{"formula": "Cl20Cs3MnZr7", "sg": "R-3c, No. 167", "xc": "r²SCAN+rVV10", "chlorine 3p band centre (filled states only, valence band top at zero) [eV]": -4.42}
{"formula": "CuSrTe3Y", "sg": "Cmcm, No. 63", "xc": "r²SCAN+rVV10", "tellurium 5p band centre (filled states only, valence band top at zero) [eV]": -2.67}
{"formula": "AgCaLaSe2Te", "sg": "Cmcm, No. 63", "xc": "r²SCAN+rVV10", "tellurium 5s band centre (filled states only, valence band top at zero) [eV]": -10.71, "tellurium 5p occupation number per atom": 4.9, "tellurium 5p band centre (filled states only, valence band top at zero) [eV]": -2.11, "selenium 4p occupation number per atom": 4.9, "selenium 4p band centre (filled states only, valence band top at zero) [eV]": -2.28}
{"formula": "Ag3CsHo2Te5", "sg": "Cmcm, No. 63", "xc": "r²SCAN+rVV10", "tellurium 5s band centre (filled states only, valence band top at zero) [eV]": -11.22, "tellurium 5p occupation number per atom": 4.8, "tellurium 5p band centre (filled states only, valence band top at zero) [eV]": -2.60}
{"formula": "Cs2BiGaBr6", "sg": "I4/m", "xc": "r²SCAN+rVV10", "gallium 4s band centre (filled states only, valence band top at zero) [eV]": -4.26, "gallium 4p occupation number per atom": 1.1, "bromine 4p occupation number per atom": 5.5, "bromine 4p band centre (filled states only, valence band top at zero) [eV]": -3.50}
{"formula": "SrGa2Te4", "sg": "Cccm", "xc": "r²SCAN+rVV10", "tellurium 5p band centre (filled states only, valence band top at zero) [eV]": -1.92}
{"formula": "Br6Fr2KPu", "sg": "Fm-3m, No. 225", "xc": "r²SCAN+U", "bromine 4p band centre (filled states only, valence band top at zero) [eV]": -2.01}
{"formula": "LaICl2", "sg": "P21/m", "xc": "r²SCAN+rVV10", "chlorine 3p band centre (filled states only, valence band top at zero) [eV]": -2.81}
{"formula": "Cs2CuPS4", "sg": "Fddd, No. 70", "xc": "r²SCAN+rVV10", "sulfur 3p band centre (filled states only, valence band top at zero) [eV]": -3.30}
{"formula": "AgI3RbTl", "sg": "P21/m, No. 11", "xc": "r²SCAN+rVV10", "silver 4d band centre (filled states only, valence band top at zero) [eV]": -2.88, "iodine 5p occupation number per atom": 5.5, "iodine 5p band centre (filled states only, valence band top at zero) [eV]": -1.25}
{"formula": "As4MgSi2Zn", "sg": "I-4, No. 82", "xc": "r2SCAN", "arsenic 4p band centre (filled states only, valence band top at zero) [eV]": -2.68}
{"formula": "Cl4MnTl2", "sg": "P21/m, No. 11", "xc": "r²SCAN+U+rVV10", "chlorine 3p band centre (filled states only, valence band top at zero) [eV]": -1.98}